First-principles data

We ran r2SCAN on Ga4Zn3Sr2Si in P-4m2, No. 115 (+1.6% biaxial strain in the (001) plane) and found that its average in-plane stress (tensile positive) is 1.628 GPa.